DFT results

r2SCAN gives Ba<sub>3</sub>TeO<sub>6</sub> (barium orthotellurate) (R-3, no. 148) a single-crystal elastic constant C15 of 5.5 GPa.